Simulation summary

formula & space group & functional & result \\
\hline
ordered Sn$_{0.5}$Ge$_{0.5}$O$_{2}$ & Cmmm, no. 65 & r²SCAN & constant-volume heat capacity (Cv, 50 K) 4.8 J/(mol K); constant-volume heat capacity (Cv, 100 K) 18.0 J/(mol K); constant-volume heat capacity (Cv, 200 K) 40.2 J/(mol K); constant-volume heat capacity (Cv, 298 K) 53.4 J/(mol K); constant-volume heat capacity (Cv, 600 K) 67.8 J/(mol K); constant-volume heat capacity (Cv, 1000 K) 72.3 J/(mol K) \\
AlAsS$_{3}$ & C2/m, no. 12 & r²SCAN+rVV10 & constant-volume heat capacity (Cv, 50 K) 27.5 J/(mol K); constant-volume heat capacity (Cv, 100 K) 57.0 J/(mol K); constant-volume heat capacity (Cv, 200 K) 94.0 J/(mol K); constant-volume heat capacity (Cv, 298 K) 108.5 J/(mol K); constant-volume heat capacity (Cv, 600 K) 120.5 J/(mol K); constant-volume heat capacity (Cv, 1000 K) 123.0 J/(mol K) \\
RuCuAl2 & P4/mmm & r²SCAN & convex hull distance ΔE$_{hull}$ 35 meV per atom; cohesive energy E$_{c}$ 4.90 eV atom⁻¹; DOS at E$_{F}$ 0.35 per eV per atom; unrenormalized Sommerfeld coefficient γ$_{0}$ 3.28 mJ/(mol K²); D$_{calc}$ 6.97 g/cc \\
ordered Ge$_{0.75}$Si$_{0.25}$ & R3m, no. 160 & PET-OMAD-S (machine-learned potential) & entropy S at T = 298.15 K 29.10 J/(mol K) \\
MgGeAs$_{2}$ (magnesium germanium diarsenide) & I-42d, no. 122 & PBEsol & mean linear thermal expansivity at 300 K 3.653 ×10⁻⁶ K⁻¹; heat-capacity-weighted average of the mode Grüneisen parameters at 300 K 0.400; isobaric heat capacity at 300 K 92.40 J/(mol K); entropy S at T = 298.15 K 133.36 J/(mol K) \\
C6H4Cl2CuN2S & P21/m & r²SCAN+rVV10 & vibrational contribution to the entropy at 50 K 27 J/(mol K); vibrational contribution to the entropy at 100 K 77 J/(mol K); vibrational contribution to the entropy at 200 K 162 J/(mol K); vibrational contribution to the entropy at 298 K 230 J/(mol K); vibrational contribution to the entropy at 600 K 398 J/(mol K); vibrational contribution to the entropy at 1000 K 557 J/(mol K) \\
Tb5Ge3C & P63/mcm & r²SCAN & convex hull distance ΔE$_{hull}$ 32 meV per atom; DOS at E$_{F}$ 0.76 per eV per atom; unrenormalized Sommerfeld coefficient γ$_{0}$ 16.11 mJ/(mol K²); D$_{calc}$ 8.31 g/cc \\
NiO$_{6}$SbSr$_{2}$ & I4/m, no. 87 & r²SCAN+U & vibrational contribution to the entropy at 50 K 13 J/(mol K); vibrational contribution to the entropy at 100 K 54 J/(mol K); vibrational contribution to the entropy at 200 K 144 J/(mol K); vibrational contribution to the entropy at 298 K 218 J/(mol K); vibrational contribution to the entropy at 600 K 373 J/(mol K); vibrational contribution to the entropy at 1000 K 496 J/(mol K) \\